compound & space group & theory & unit cell volume (Z = 4) [Å³] \\
\hline
PbInBa & P6$_3$/mmc, no. 194 & r2SCAN meta-GGA & 430.8 \\